Computed values

Co2Mn3Ti(PO4)6 in P1
functional: r²SCAN+U
mh at 11° to the (001) plane normal: 5.2 m0
hole mass along an axis tilted 15° from [1−11]: 20 m0
hole band mass in a direction inclined at 23° to [100]: 39 m0

FeTeBr7 in P1
functional: r²SCAN+U+rVV10
formation energy relative to the convex hull: 22 meV atom⁻¹
theoretical density: 4.16 g/cm³
ΔEf with SOC: -0.487 eV per atom